Computed values

compound, space group, theory, result
struvite-type TlMgPO₄·6H₂O, -, r²SCAN+rVV10, volume of the conventional unit cell 459.0 Å³; number of atoms in the cell 50
ScAgZn₁₄, No. 38, r²SCAN, unit-cell volume (Z = 2) 485.8 Å³